Computed values

According to mBEEF, La<sub>6</sub>C<sub>2</sub>InSb [Fm-3m, #225] has a unit cell volume of 1115 Å³ and a number of formula units Z of 4.

According to r2SCAN, Cs<sub>4</sub>NaPbNS<sub>3</sub> [Cmcm, #63] has a unit-cell volume of 1374 Å³ and a number of atoms in the cell of 40.

At the PBEsol level, In2GaAlSb4 [P3m1] shows a unit cell volume of 253.6 Å³ and a number of formula units Z of 1.

According to r²SCAN+rVV10, PbSnBr4 [R-3m] has a unit cell volume (hexagonal axes) of 617.9 Å³, a number of formula units Z of 3 and a volume per atom of 34.33 Å³.

At the r2SCAN level, MgZn<sub>4</sub>SSe<sub>4</sub> [R3m, #160] shows a cell volume V (hexagonal axes, 30 atoms) of 681.5 Å³.

According to PBEsol, W<sub>2</sub>Re<sub>2</sub>CN [P-6m2, #187] has a cell volume V (Z = 1) of 70.02 Å³.

At the r²SCAN+U level, RbBaMnO<sub>4</sub> [Pnma, #62] shows a unit cell volume of 479.1 Å³ and a number of formula units Z of 4.

According to r²SCAN+U, CaMg<sub>14</sub>FeSi<sub>8</sub>O<sub>32</sub> [P-1, #2] has a cell volume V of 590.8 Å³ and a number of atoms in the cell of 56.